First-principles data

- tetragonal AlAs$_4$Sn$_2$Zn (I$\bar{4}$2m): r²SCAN+rVV10 field gradient Vzz (Zn) 1.74 ×10²¹ V/m², field gradient's asymmetry (Zn) 0.00, quadrupole coupling size (Zn) 5.13 MHz, highest NQR line (Zn) 1.54 MHz, field gradient Vzz (Al) 0.74 ×10²¹ V/m², field gradient's asymmetry (Al) 0.00